rhombohedral B4C was studied in BEEF-vdW, where its formation energy equals -0.04 eV per atom. In the lab, B4C (R-3m) shows a formation enthalpy of -17.1 kcal/mol (298 K). Within r²SCAN+U+rVV10, K2Cu2MnCl6 (space group C2/m) is found to have a formation energy of -1.44 eV per atom. CuCPS (space group R3m) was studied in DFT-HSE06, where its formation energy equals 0.50 eV per atom. MgSc4Se5 (space group I4/m) was studied in DFT-r2SCAN, where its formation energy equals -1.70 eV per atom. Within r²SCAN+rVV10, LaAuSbS (space group R-3m) is found to have a formation energy of -1.25 eV per atom. TaMoAuPt (space group Pmmm) was studied in SCAN+rVV10, where its formation energy equals -0.33 eV per atom. Within r²SCAN+U, Cu3SnBr2F6 (space group C2/m) is found to have a formation energy of -1.70 eV per atom. Within DFT-r2SCAN, Na2W2O7 (space group Cmc21) is found to have a formation energy of -2.33 eV per atom. Experimentally, Na2W2O7 (Cmce) has a formation enthalpy of -2485 kJ/mol.